Computed values

Calculations on PtSSe in P-1 with PBE+D3(BJ) yield a unit-cell volume of 112.9 Å³ and a number of atoms in the cell of 6. With r2SCAN, we obtain for Ca5Pd2Si in I4/mcm a unit-cell volume (32 atoms) of 843.2 Å³.